{"compound": "InAu4Sc2Y", "space_group": "R-3m, #166", "method": "r2SCAN meta-GGA", "width of the hyperbolic frequency range [eV]": 0.00, "interband ε2 averaged over 800–2500 nm": 45}
{"compound": "In3CuPd2Mg3", "space_group": "P-62m, #189", "method": "r2SCAN meta-GGA", "width of the hyperbolic frequency range [eV]": 0.00, "interband ε2 averaged over 800–2500 nm": 50}
{"compound": "Cu2PS4", "space_group": "I-42m, #121", "method": "r2SCAN meta-GGA", "width of the hyperbolic frequency range [eV]": 0.00, "interband ε2 averaged over 800–2500 nm": 4.5}
{"compound": "Sc6NiPd5", "space_group": "Immm", "method": "r2SCAN meta-GGA", "width of the hyperbolic frequency range [eV]": 0.00, "interband ε2 averaged over 800–2500 nm": 10}